We ran LDA on orthorhombic V4Mo2MnFe (Pmm2, no. 25) (remark: doubtful: the average over energy may be far from the value at the Fermi level itself, and can even change the other way) and found that its DOS near E_F (about ±0.4 eV) is 0.782 states/eV per atom.

We ran DD-RSH-CAM on F on S's site in r-BS (R-3m) and found that its donor level (0/+1) above E_v is 1.34 eV, its donor level (0/+1) below E_c is 1.99 eV, its acceptor level (−1/0) above E_v is 2.30 eV and its acceptor level (−1/0) below E_c is 1.03 eV.

We ran r²SCAN on Sc2Co3Ni (R-3m) and found that its 11 component of the elastic stiffness tensor in Voigt notation is 257 GPa, its 12 component of the elastic stiffness tensor in Voigt notation is 124 GPa, its 13 component of the elastic stiffness tensor in Voigt notation is 74.7 GPa, its 33 component of the elastic stiffness tensor in Voigt notation is 222 GPa, its 44 component of the elastic stiffness tensor in Voigt notation is 51.4 GPa and its 14 component of the elastic stiffness tensor in Voigt notation is 16.3 GPa.

When monoclinic YPb2SbO6 (C2/m, no. 12) is calculated with LDA, the formation energy per atom is -2.26 eV/atom.

When orthorhombic ordered AgAl0.5Ga0.5S2 (P2221, no. 17) (2/2 superlattice) is calculated with PBEsol, the formation energy per atom is -0.64 eV/atom.

When rock-salt MnO(210) surface (terminated by MnO over MnO) is calculated with r2SCAN+U, the E_surf is 1.20 J/m².

When InAl7As8 (F-43m) is calculated with r2SCAN+rVV10, the total magnetic moment per atom is 0.00 μB/atom.

We ran revTPSS on tetragonal DyVO4 (I41/amd, no. 141) and found that its formation energy per atom is -3.02 eV/atom.